At the r2SCAN level, FeCo<sub>2</sub> (space group I4/mmm, No. 139) shows a Fe 3d partial density of states at the Fermi level per eV per Fe atom of 0.57 and a Co 3d partial density of states at the Fermi level per eV per Co atom of 0.59.
According to r2SCAN, Ni<sub>12</sub>Pd<sub>2</sub>Ge<sub>7</sub> (space group P-6, No. 174) has a Ni 3d partial density of states at the Fermi level per eV per Ni atom of 0.35, a Pd 4d partial density of states at the Fermi level per eV per Pd atom of 0.16, a Ge 4s partial density of states at the Fermi level per eV per Ge atom of 0.054 and a Ge 4p partial density of states at the Fermi level per eV per Ge atom of 0.21.
At the r2SCAN level, L12 Pt3Ag (space group Pm-3m) shows a Pt 5d partial density of states at the Fermi level per eV per Pt atom of 0.90 and an Ag 4d partial density of states at the Fermi level per eV per Ag atom of 0.12.
At the r2SCAN level, LaAsS (space group Pnma, No. 62) shows a La 5d partial density of states at the Fermi level per eV per La atom of 0.00, a La 4f partial density of states at the Fermi level per eV per La atom of 0.00, an As 4s partial density of states at the Fermi level per eV per As atom of 0.001, an As 4p partial density of states at the Fermi level per eV per As atom of 0.004 and a S 3p partial density of states at the Fermi level per eV per S atom of 0.00.